Computed values

At the DFT-r2SCAN level, NiPt<sub>2</sub>Cu (P4/mmm) shows a nearest neighbours (Ni–Pt) of 2.63 Å and a nearest neighbours (Pt–Cu) of 2.63 Å.
According to DFT-r2SCAN, Y4PtTeS2 (P2/m) has a nearest neighbours (Y–S) of 2.74 Å, a nearest neighbours (Y–Pt) of 2.84 Å and a nearest neighbours (Y–Te) of 3.02 Å.
At the r²SCAN+rVV10 level, C<sub>5</sub>H<sub>10</sub>Ag<sub>2</sub>N<sub>4</sub>S<sub>2</sub> (P2/c) shows a nearest neighbours (N–H) of 1.02 Å, a nearest neighbours (C–H) of 1.09 Å, a nearest neighbours (C–N) of 1.17 Å, a nearest neighbours (C–S) of 1.64 Å and a nearest neighbours (Ag–N) of 2.16 Å.
At the r²SCAN+rVV10 level, Na<sub>2</sub>Li<sub>3</sub>TlBr<sub>6</sub> (C2/m) shows a nearest neighbours (Li–Br) of 2.65 Å, a nearest neighbours (Na–Br) of 2.95 Å and a nearest neighbours (Tl–Br) of 3.15 Å.